Formula  Symmetry  Method  Result
ZrPdAgTl  #216  DFT-r2SCAN  conventional cell volume (Z = 4) 302.3 Å³; volume per atom 18.89 Å³
BiSbSTe2  #8  rVV10  unit-cell volume 638.9 Å³; number of atoms in the cell 20
Rb3SbF6  #146  DFT-HSE06  volume of the conventional unit cell (hexagonal axes) 643.7 Å³; number of formula units Z 3
InGaP2  #156  DFT (LDA)  conventional cell volume 89.01 Å³; number of formula units Z 1
Cr4Mo3  #12  DFT-r2SCAN  unit cell volume (14 atoms) 185.9 Å³
Tl2Ti(BO3)2  #166  r2SCAN+rVV10  unit cell volume (hexagonal axes) 433.9 Å³; number of formula units Z 3
VFeCo2  #123  DFT-r2SCAN  unit cell volume (4 atoms) 45.04 Å³; volume per atom 11.26 Å³
In3N2As  #139  DFT-r2SCAN  unit cell volume 197.1 Å³; number of atoms in the cell 12
Ag2ZnGeTe4  #121  optPBE-vdW  unit cell volume 512.3 Å³; number of formula units Z 2; volume per atom 32.02 Å³
BaPd2Te4  #11  DFT-HSE06  conventional cell volume (Z = 2) 443.5 Å³
RbGaTe2  #40  PET-MAD-S 1.6 (machine-learned potential)  unit cell volume (16 atoms) 701.3 Å³
TaNi7  #225  SevenNet-0 (machine-learned potential)  unit cell volume 373.0 Å³; number of atoms in the cell 32
hexagonal Fe3Sn  -  PET-OMat-S (machine-learned potential)  volume of the unit cell (8 atoms) 111.2 Å³
VB4  #71  DFT-r2SCAN  conventional cell volume 78.30 Å³; number of atoms in the cell 10
MgZr4Zn  P4/mmm  DFT-r2SCAN  cell volume 131.2 Å³; number of atoms in the cell 6
TiSi2-type RuAl2  -  AM05  unit-cell volume (Z = 8) 328.2 Å³; volume per atom 13.68 Å³
ZrTiVSi6  #8  DFT-r2SCAN  volume of the conventional unit cell (Z = 2) 258.9 Å³
B3 magnesium oxide  -  WC  unit-cell volume (Z = 4) 97.69 Å³
BaZnF4  Cmc21  r2SCAN+rVV10  cell volume 348.2 Å³; number of atoms in the cell 24; volume per atom 14.51 Å³
AgPbSeF  #129  PET-MAD-S 1.6 (machine-learned potential)  cell volume V 162.6 Å³; number of atoms in the cell 8
Sr6Ga2O  Fm-3m  r2SCAN+rVV10  volume of the unit cell (Z = 4) 1136 Å³
Ca2In2O5  #46  DFT-PBEsol  unit cell volume 505.3 Å³; number of formula units Z 4
AuGaGeSe4  #82  DFT-PBEsol  conventional cell volume (14 atoms) 338.9 Å³
Pb4CdHgS4Se2  #1  DFT (LDA)  volume of the conventional unit cell 295.3 Å³; number of formula units Z 1
Hf2NbVO8F2  #8  DFT-PBEsol  volume of the conventional unit cell (Z = 2) 464.8 Å³
Na2Mo5O4N5  #123  DFT-PBE  volume of the unit cell 193.6 Å³; number of formula units Z 1
BeCd2Zn2S5  #44  DFT-r2SCAN  volume of the unit cell 411.4 Å³; number of atoms in the cell 20; volume per atom 20.57 Å³
ordered Sn0.4Ge0.6Se0.4Te0.6  #44  DFT-r2SCAN  unit cell volume 565.4 Å³; number of atoms in the cell 20; volume per atom 28.27 Å³
cubic potassium hexabromostannate  #225  vdW-DF-cx  conventional cell volume 1175 Å³; number of formula units Z 4
cadmium metasilicate  #148  DFT-PBEsol  volume of the conventional unit cell (hexagonal axes) 312.5 Å³; number of formula units Z 6
CrSb3  #204  DFT-r2SCAN  unit cell volume (Z = 8) 866.6 Å³
Sb3Se2  #139  SCAN+rVV10  unit-cell volume (10 atoms) 262.1 Å³